| crystal | symmetry | functional | average electron effective mass [m₀] |
|---|---|---|---|
| BaTaVO6 | P3 | r2SCAN | 11.00 |
| C17H20O | Cc | r²SCAN+rVV10 | 12.00 |
| RuPtO4 | P21/c | r2SCAN | 0.79 |
| Na2TbScSe4 | P2/m | r2SCAN | 0.74 |
| Be2SrBa3O6 | P-3m1 | r2SCAN | 0.50 |
| TeSe2 | R-3m | r²SCAN+rVV10 | 0.10 |
| Zn2AlNS2 | Cmc21 | HSE06 | 0.23 |
| Al4In2P3As3 | P3m1 | mBEEF | 0.35 |